DFT results

At the the Bethe-Salpeter equation (on r2SCAN's bands) level, GeO2 (P41212, #92) shows a total oscillator strength of the first bright excitonic transition of 2.44 per nm³, an energy of the lowest singlet exciton relative to the lowest triplet of 272.7 meV, a BSE binding energy of the lowest singlet exciton of 0.761 eV and an energy of the first bright exciton relative to the lowest singlet exciton of 470 meV.